Calculated properties

According to PET-OMat-S (machine-learned potential), Mg4In3Ge in P4/mmm has a lowest optical phonon at the zone centre (negative if imaginary) of 24.48 cm⁻¹. According to SevenNet-0 (machine-learned potential), NiCuAl2 in Cm has a lowest optical phonon at the zone centre (negative if imaginary) of 111.4 cm⁻¹. At the rVV10 level, 3R-GaSe (-0.8% [11-20] uniaxial strain) shows a lowest optical phonon at the zone centre (negative if imaginary) of 54.58 cm⁻¹. According to HSE, the titanium nitride Ti2N in P-3m1, trigonal ([11-20]–[1-100] shear strain: +2.4%) has a lowest optical phonon at the zone centre (negative if imaginary) of 191.6 cm⁻¹. At the GGA-PBEsol level, intermetallic YCu2Zn in Pnma, orthorhombic shows a lowest optical phonon at the zone centre (negative if imaginary) of 37.70 cm⁻¹. At the GGA-PBEsol level, the zinc indium titanium oxide ZnIn2TiO6 in R3, rhombohedral shows a lowest optical phonon at the zone centre (negative if imaginary) of 95.53 cm⁻¹, a mean electronic relative permittivity of 5.443, a long-wavelength refractive index (mean over directions) of 2.333 and a birefringence (extraordinary less ordinary index) of -0.135. At the rVV10 level, InGa3Te2S2 in P3m1, trigonal (at a pressure of 3 GPa) shows a lowest optical phonon at the zone centre (negative if imaginary) of 27.72 cm⁻¹. According to GGA-PBEsol, intermetallic ZrGaCd2 in I4/mmm, tetragonal (keeping the ZrGaTl2 lattice) has a lowest optical phonon at the zone centre (negative if imaginary) of 66.01 cm⁻¹. According to HSEsol, intermetallic VWRhPt in Pmmm, orthorhombic ([100]–[001] shear strain: +4.5%) has a lowest optical phonon at the zone centre (negative if imaginary) of 110.7 cm⁻¹. According to HSE, Ag4TiTe3S in Cm, monoclinic has a lowest optical phonon at the zone centre (negative if imaginary) of 24.04 cm⁻¹. According to r2SCAN+D3(BJ), TiPtSSe3 in Pm, monoclinic has a lowest optical phonon at the zone centre (negative if imaginary) of 93.64 cm⁻¹. According to PET-MAD-S 1.6 (machine-learned potential), HgBeZn2S2Se2 in P2, monoclinic ([001]–[010] shear strain: +4.5%) has a lowest optical phonon at the zone centre (negative if imaginary) of 45.12 cm⁻¹.